Computed values

## orthorhombic Au₆Pd₅Zr (Cmmm)
r²SCAN results
imaginary part of the dielectric constant due to interband transitions at 0.5 eV: 86
imaginary part of the dielectric constant due to interband transitions at 0.75 eV: 55
imaginary part of the dielectric constant due to interband transitions at 1 eV: 40
imaginary part of the dielectric constant due to interband transitions at 1.25 eV: 32
imaginary part of the dielectric constant due to interband transitions at 1.5 eV: 31
imaginary part of the dielectric constant due to interband transitions at 2 eV: 23

## orthorhombic Rh₄SbSn (Cmcm)
r²SCAN results
imaginary part of the dielectric constant due to interband transitions at 0.5 eV: 42
imaginary part of the dielectric constant due to interband transitions at 0.75 eV: 43
imaginary part of the dielectric constant due to interband transitions at 1 eV: 37
imaginary part of the dielectric constant due to interband transitions at 1.25 eV: 38
imaginary part of the dielectric constant due to interband transitions at 1.5 eV: 37
imaginary part of the dielectric constant due to interband transitions at 2 eV: 29

## orthorhombic Cu₂GaPdSr (Imm2)
r²SCAN results
imaginary part of the dielectric constant due to interband transitions at 3 eV: 6.9
imaginary part of the dielectric constant due to interband transitions at 5 eV: 4.5

## orthorhombic B₇Ho₃W (Cmcm)
r²SCAN results
imaginary part of the dielectric constant due to interband transitions at 0.5 eV: 58
imaginary part of the dielectric constant due to interband transitions at 0.75 eV: 26
imaginary part of the dielectric constant due to interband transitions at 1 eV: 24
imaginary part of the dielectric constant due to interband transitions at 1.25 eV: 20
imaginary part of the dielectric constant due to interband transitions at 1.5 eV: 17
imaginary part of the dielectric constant due to interband transitions at 2 eV: 13